First-principles data

[DFT-r2SCAN] La₂YbH₈ [Immm]: ωp = 1.11 eV, Fermi-surface rms average of vF = 1.18 ×10⁵ m/s, resistivity–mean free path product (ρλ) = 80.4 ×10⁻¹⁶ Ω m², lowest free-carrier plasma energy = 0.98 eV, maximum Drude plasma frequency = 1.26 eV, resistivity × MFP along the best axis = 60.0 ×10⁻¹⁶ Ω m²
[DFT-r2SCAN] Fe3Sn [I4/mmm]: ωp = 6.17 eV, Fermi-surface rms average of vF = 6.05 ×10⁵ m/s, resistivity–mean free path product (ρλ) = 10.5 ×10⁻¹⁶ Ω m², lowest free-carrier plasma energy = 6.16 eV, maximum Drude plasma frequency = 6.19 eV, resistivity × MFP along the best axis = 10.0 ×10⁻¹⁶ Ω m²
[r²SCAN+rVV10] Pt₂InTe₃ [P3̄m1]: ωp = 3.02 eV, Fermi-surface rms average of vF = 5.68 ×10⁵ m/s, resistivity–mean free path product (ρλ) = 33.4 ×10⁻¹⁶ Ω m², lowest free-carrier plasma energy = 2.48 eV, maximum Drude plasma frequency = 3.26 eV, resistivity × MFP along the best axis = 28.7 ×10⁻¹⁶ Ω m²
[DFT-r2SCAN] Ba4Pt3Zn [Pmm2]: ωp = 2.78 eV, Fermi-surface rms average of vF = 4.28 ×10⁵ m/s, resistivity–mean free path product (ρλ) = 30.3 ×10⁻¹⁶ Ω m², lowest free-carrier plasma energy = 2.06 eV, maximum Drude plasma frequency = 3.46 eV, resistivity × MFP along the best axis = 22.1 ×10⁻¹⁶ Ω m²
[DFT-r2SCAN] Ni₂Pd₃Pt₂ [C2/m]: ωp = 4.46 eV, Fermi-surface rms average of vF = 3.58 ×10⁵ m/s, resistivity–mean free path product (ρλ) = 11.3 ×10⁻¹⁶ Ω m², lowest free-carrier plasma energy = 4.32 eV, maximum Drude plasma frequency = 4.54 eV, resistivity × MFP along the best axis = 10.2 ×10⁻¹⁶ Ω m²
[DFT-r2SCAN] Ta2CoSi2 [C2/m]: ωp = 2.01 eV, Fermi-surface rms average of vF = 2.89 ×10⁵ m/s, resistivity–mean free path product (ρλ) = 38.0 ×10⁻¹⁶ Ω m², lowest free-carrier plasma energy = 1.85 eV, maximum Drude plasma frequency = 2.28 eV, resistivity × MFP along the best axis = 29.3 ×10⁻¹⁶ Ω m²
[DFT-r2SCAN] SrPd₃Cu₂ [P6/mmm]: ωp = 4.01 eV, Fermi-surface rms average of vF = 5.61 ×10⁵ m/s, resistivity–mean free path product (ρλ) = 18.2 ×10⁻¹⁶ Ω m², lowest free-carrier plasma energy = 3.71 eV, maximum Drude plasma frequency = 4.55 eV, resistivity × MFP along the best axis = 17.4 ×10⁻¹⁶ Ω m²
[DFT-r2SCAN] Sc₂Pd₂Ag [C2/c]: ωp = 3.33 eV, Fermi-surface rms average of vF = 3.73 ×10⁵ m/s, resistivity–mean free path product (ρλ) = 17.8 ×10⁻¹⁶ Ω m², lowest free-carrier plasma energy = 2.47 eV, maximum Drude plasma frequency = 4.11 eV, resistivity × MFP along the best axis = 12.7 ×10⁻¹⁶ Ω m²